{"compound": "La12Co5Ru", "space_group": "C2/m", "method": "r²SCAN+rVV10", "resistivity times mean free path along worst axis [×10⁻¹⁶ Ω m²]": 28.3}
{"compound": "Ba4GeSb", "space_group": "C2/c", "method": "r²SCAN", "resistivity times mean free path along worst axis [×10⁻¹⁶ Ω m²]": 184, "spin polarisation of current [%]": -33}
{"compound": "Y4InSi", "space_group": "P21/m", "method": "r²SCAN", "resistivity times mean free path along worst axis [×10⁻¹⁶ Ω m²]": 70.3, "spin polarisation of current [%]": 2}
{"compound": "V2RuIr", "space_group": "P21/m", "method": "r²SCAN", "resistivity times mean free path along worst axis [×10⁻¹⁶ Ω m²]": 19.7, "spin polarisation of current [%]": -4}
{"compound": "Mg4AgSn", "space_group": "C2/c", "method": "r²SCAN", "resistivity times mean free path along worst axis [×10⁻¹⁶ Ω m²]": 23.7}
{"compound": "ScMg2Ag", "space_group": "I4/mmm", "method": "r²SCAN", "resistivity times mean free path along worst axis [×10⁻¹⁶ Ω m²]": 24.7}
{"compound": "V3C2", "space_group": "Cmcm", "method": "r²SCAN", "resistivity times mean free path along worst axis [×10⁻¹⁶ Ω m²]": 16.6}
{"compound": "UTcNi2", "space_group": "P4/mmm", "method": "r²SCAN", "resistivity times mean free path along worst axis [×10⁻¹⁶ Ω m²]": 11.0}
{"compound": "SrAu6Al", "space_group": "R-3m", "method": "r²SCAN", "resistivity times mean free path along worst axis [×10⁻¹⁶ Ω m²]": 86.8}
{"compound": "YCu2Zn5", "space_group": "Immm", "method": "r²SCAN", "resistivity times mean free path along worst axis [×10⁻¹⁶ Ω m²]": 12.5}
{"compound": "Sr2RhPdSn4", "space_group": "Amm2", "method": "r²SCAN", "resistivity times mean free path along worst axis [×10⁻¹⁶ Ω m²]": 23.5}
{"compound": "Ca2MgZn16", "space_group": "R3m", "method": "r²SCAN", "resistivity times mean free path along worst axis [×10⁻¹⁶ Ω m²]": 15.6}
{"compound": "MgAg9Ga2", "space_group": "P4/mmm", "method": "r²SCAN", "resistivity times mean free path along worst axis [×10⁻¹⁶ Ω m²]": 13.4}
{"compound": "La2CuZn4Al3", "space_group": "P-4m2", "method": "r²SCAN", "resistivity times mean free path along worst axis [×10⁻¹⁶ Ω m²]": 20.0}
{"compound": "MnPt2Zn", "space_group": "P4/mmm", "method": "r²SCAN", "resistivity times mean free path along worst axis [×10⁻¹⁶ Ω m²]": 17.0}
{"compound": "TiAu2Zn6", "space_group": "C2/m", "method": "r²SCAN", "resistivity times mean free path along worst axis [×10⁻¹⁶ Ω m²]": 14.9}
{"compound": "BiCrS2", "space_group": "P21/m", "method": "r²SCAN+rVV10", "resistivity times mean free path along worst axis [×10⁻¹⁶ Ω m²]": 574}
{"compound": "γ2′-AuCd", "method": "r²SCAN", "resistivity times mean free path along worst axis [×10⁻¹⁶ Ω m²]": 10.7}
{"compound": "Sc3MgGa2", "space_group": "P-3m1", "method": "r²SCAN", "resistivity times mean free path along worst axis [×10⁻¹⁶ Ω m²]": 23.0}
{"compound": "BaCa2Zn2Ge2", "space_group": "R-3m", "method": "r²SCAN", "resistivity times mean free path along worst axis [×10⁻¹⁶ Ω m²]": 165}
{"compound": "Hf4ZrRu5", "space_group": "P4/mmm", "method": "r²SCAN", "resistivity times mean free path along worst axis [×10⁻¹⁶ Ω m²]": 25.7}
{"compound": "Ni2CrSe4", "space_group": "P-1", "method": "r²SCAN", "resistivity times mean free path along worst axis [×10⁻¹⁶ Ω m²]": 70.3}
{"compound": "MnPdGe", "space_group": "P-62m", "method": "r²SCAN", "resistivity times mean free path along worst axis [×10⁻¹⁶ Ω m²]": 19.7, "spin polarisation of current [%]": 42}
{"compound": "InSnSe3", "space_group": "P-1", "method": "r²SCAN+rVV10", "resistivity times mean free path along worst axis [×10⁻¹⁶ Ω m²]": 121}
{"compound": "LaPd2Si2", "space_group": "I4/mmm", "method": "r²SCAN", "resistivity times mean free path along worst axis [×10⁻¹⁶ Ω m²]": 15.2}
{"compound": "Au2RhIn", "space_group": "I-4m2", "method": "r²SCAN", "resistivity times mean free path along worst axis [×10⁻¹⁶ Ω m²]": 17.1}
{"compound": "Sr13Si14O", "space_group": "C2/m", "method": "r²SCAN", "resistivity times mean free path along worst axis [×10⁻¹⁶ Ω m²]": 109}
{"compound": "LaIrIn", "space_group": "C2/m", "method": "r²SCAN", "resistivity times mean free path along worst axis [×10⁻¹⁶ Ω m²]": 38.9}
{"compound": "Mg5AgAu2", "space_group": "Pbam", "method": "r²SCAN", "resistivity times mean free path along worst axis [×10⁻¹⁶ Ω m²]": 13.4}
{"compound": "V4AuGaC2", "space_group": "P-6m2", "method": "r²SCAN", "resistivity times mean free path along worst axis [×10⁻¹⁶ Ω m²]": 37.9}
{"compound": "La2Ni4SnAs3", "space_group": "P-4m2", "method": "r²SCAN", "resistivity times mean free path along worst axis [×10⁻¹⁶ Ω m²]": 28.6}
{"compound": "MgNiIr", "space_group": "Imma", "method": "r²SCAN", "resistivity times mean free path along worst axis [×10⁻¹⁶ Ω m²]": 14.6, "spin polarisation of current [%]": -1}